First-principles data

Task: estimate the r2SCAN+D4 result for rhombohedral GeSe.
Answer: volume of the conventional unit cell (hexagonal axes) 139.4 Å³ and number of atoms in the cell 6

Q: What does r2SCAN+U give for Ni$_3$Fe$_2$(HPO$_3$)$_4$(SeO$_3$)$_2$·2H$_2$O in P$\bar{1}$?
A: The cell volume is 425.9 Å³ and the number of formula units Z is 1.

Task: estimate the HSEsol result for Bi2Fe4O9 in Pbam.
Answer: unit cell volume 397.2 Å³ and number of atoms in the cell 30

Q: What does PET-OMat-S (machine-learned potential) give for GaAlN$_2$ in Pmn2$_1$?
A: The unit cell volume is 89.43 Å³, the number of formula units Z is 2 and the volume per atom is 11.18 Å³.

Q: What does r2SCAN give for Ti$_{10}$SiSb$_5$ in I422?
A: The unit cell volume is 574.1 Å³ and the number of formula units Z is 2.

Q: What does r2SCAN give for Sc$_3$TiAl$_8$ in R3m?
A: The unit cell volume (hexagonal axes, Z = 3) is 627.8 Å³.

Q: What does PBEsol give for MnIrSn in F-43m?
A: The cell volume (12 atoms) is 223.1 Å³.

Task: estimate the rev-vdW-DF2 result for Sn2SeTe in C2/m.
Answer: volume of the conventional unit cell (16 atoms) 469.3 Å³

Task: estimate the PBEsol result for Ti$_2$TaSn in Cmcm.
Answer: volume of the unit cell (16 atoms) 279.4 Å³

Task: estimate the PBE result for monoclinic O6 Ru1 Sn1 Sr2 in C2/m.
Answer: unit cell volume 263.8 Å³ and number of formula units Z 2

Q: What does r2SCAN+D4 give for RbF$_2$ in I4/mmm?
A: The volume of the conventional unit cell (Z = 2) is 110.8 Å³.

Task: estimate the EAM (force field) result for TiAg$_8$ in I4/mmm.
Answer: conventional cell volume 309.9 Å³ and number of atoms in the cell 18

Q: What does r2SCAN give for Ti$_2$Mo$_2$C$_3$ in R$\bar{3}$m?
A: The unit-cell volume (hexagonal axes) is 232.7 Å³, the number of formula units Z is 3 and the volume per atom is 11.08 Å³.

Q: What does MS0 give for TaRuC in P$\bar{6}$2m?
A: The volume of the conventional unit cell (9 atoms) is 104.7 Å³.

Task: estimate the r2SCAN result for HfTi4N5 in Immm.
Answer: volume of the unit cell 199.7 Å³ and number of atoms in the cell 20

Q: What does PBEsol give for MnFeZrGe2 in I-4m2?
A: The unit cell volume (Z = 2) is 148.4 Å³ and the volume per atom is 14.84 Å³.

Task: estimate the r2SCAN result for Sr$_2$ZrTiO$_6$ in P4/mmm.
Answer: unit-cell volume 131.3 Å³ and number of formula units Z 1

Q: What does CHGNet 0.3.0 (machine-learned potential) give for HfZr$_3$O$_8$ in P$\bar{4}$m2?
A: The conventional cell volume is 176.5 Å³ and the number of formula units Z is 1.

Task: estimate the r2SCAN result for Mg$_2$Pd$_3$As in R$\bar{3}$m.
Answer: cell volume (hexagonal axes) 299.6 Å³ and number of atoms in the cell 18

Q: What does PW91 give for MoP in P-6m2?
A: The volume of the unit cell is 29.25 Å³, the number of formula units Z is 1 and the volume per atom is 14.62 Å³.

Q: What does PET-OMAD-S (machine-learned potential) give for Ti$_4$GaC$_2$S in P$\bar{6}$m2?
A: The unit-cell volume is 101.8 Å³ and the number of atoms in the cell is 8.

Q: What does PET-OMAD-S (machine-learned potential) give for rock-salt PbTe in Fm-3m?
A: The unit-cell volume is 267.1 Å³ and the number of atoms in the cell is 8.

Task: estimate the PBEsol result for RuPt in P$\bar{6}$m2.
Answer: cell volume V (2 atoms) 28.40 Å³ and volume per atom 14.20 Å³

Task: estimate the r2SCAN+rVV10 result for CsKPaBr6 in P-31c.
Answer: cell volume V (Z = 2) 779.2 Å³

Q: What does PBEsol give for Mn$_5$NiSn$_2$N$_2$ in I4/mmm (remark: doubtful)?
A: The unit cell volume (Z = 2) is 229.1 Å³.

Task: estimate the PBEsol result for Be5Zr in P6/mmm.
Answer: unit cell volume 61.42 Å³, number of atoms in the cell 6 and volume per atom 10.24 Å³

Q: What does r2SCAN give for LaPt$_3$Al$_2$ in P6/mmm?
A: The unit-cell volume (Z = 1) is 108.9 Å³.

Task: estimate the r2SCAN result for RuIrSn$_6$ in C222$_1$.
Answer: cell volume (Z = 4) 701.8 Å³ and volume per atom 21.93 Å³

Q: What does r2SCAN+rVV10 give for Sr$_2$LaN$_2$ in R$\bar{3}$m?
A: The unit cell volume (hexagonal axes, 15 atoms) is 371.6 Å³.

Q: What does r2SCAN give for BeHgZnTe3 in Cm?
A: The volume of the unit cell is 341.1 Å³ and the number of atoms in the cell is 12.

Task: estimate the r2SCAN+rVV10 result for BaY$_2$MgO$_5$ in Pnma.
Answer: volume of the unit cell 492.8 Å³ and number of atoms in the cell 36

Q: What does r2SCAN give for Al2NP in P3m1?
A: The unit cell volume (Z = 1) is 59.99 Å³.